DFT-r2SCAN predicts that Sc<sub>6</sub>Rh<sub>5</sub>Pt in Cmmm has a plasma frequency of 4.49 eV, a rms Fermi velocity of 5.53 ×10⁵ m/s, a resistivity times mean free path of 14.6 ×10⁻¹⁶ Ω m², a lowest plasma frequency of 4.09 eV, a highest plasma frequency of 4.73 eV and a resistivity times mean free path along best axis of 13.3 ×10⁻¹⁶ Ω m². DFT-r2SCAN gives Mg<sub>4</sub>ZnGa in R-3m a plasma frequency of 6.24 eV, a rms Fermi velocity of 8.90 ×10⁵ m/s, a resistivity times mean free path of 11.8 ×10⁻¹⁶ Ω m², a lowest plasma frequency of 5.92 eV, a highest plasma frequency of 6.40 eV and a resistivity times mean free path along best axis of 11.0 ×10⁻¹⁶ Ω m².